r²SCAN+rVV10 run on Ag2RhSiSe5 (C2/m) finished: volume of the conventional unit cell = 1707 Å³, number of formula units Z = 8
HSE06 run on Ti4RuAg (P4/mmm) finished: volume of the conventional unit cell (6 atoms) = 97.08 Å³
PBEsol run on In4NAs2Bi (I-4) finished: volume of the conventional unit cell (16 atoms) = 420.6 Å³
r2SCAN run on Fe12Al4C3 (Im-3m) finished: volume of the conventional unit cell = 428.6 Å³, number of atoms in the cell = 38
HSE06 run on ScAg2Al3 (P6/mmm) finished: volume of the conventional unit cell (Z = 1) = 107.9 Å³
r2SCAN run on Sr3ScSn2O9 (P-3m1) finished: volume of the conventional unit cell (Z = 1) = 203.4 Å³, volume per atom = 13.56 Å³
rVV10 run on 1T-TiSSe (P3m1) finished: volume of the conventional unit cell = 63.18 Å³, number of formula units Z = 1
PBE+U run on Pb2SnTiO6 (Fm-3m) finished: volume of the conventional unit cell (40 atoms) = 534.1 Å³
vdW-DF-cx run on CaAg2InS4 (I-42m) finished: volume of the conventional unit cell (Z = 2) = 345.8 Å³
r2SCAN run on HfCoSi (Pnma) finished: volume of the conventional unit cell = 171.6 Å³, number of formula units Z = 4
MACE-MPA-0 (machine-learned potential) run on Mg5HgO6 (C2/m) finished: volume of the conventional unit cell = 252.6 Å³, number of atoms in the cell = 24, volume per atom = 10.52 Å³
PBEsol run on CuAu-type InGaAs2 finished: volume of the conventional unit cell = 103.1 Å³, number of atoms in the cell = 4, volume per atom = 25.78 Å³